r2SCAN+rVV10 predicts that monoclinic C<sub>5</sub>H<sub>11</sub>ClN<sub>4</sub>O in P2<sub>1</sub> has an electron effective mass along a of 1.1 m_e and an electron effective mass along [010] of 24 m_e.
r2SCAN+rVV10 predicts that tetragonal francium tin bromide (Fr<sub>3</sub>Sn<sub>2</sub>Br<sub>7</sub>) in I4/mmm has an effective mass of conduction electrons within the a–b plane of 0.17 m_e and an electron m* (∥ c) of 9.1 m_e.